As in place of Si at the interface of SiO2 on Si(001), model with a dimer, 0.84×10¹⁴ per cm² by r2SCAN (remark: includes band bending; an idealized interface; this method failed its lab check) => ΔV_dopant (electron energy, SiO2 − Si) -0.34 eV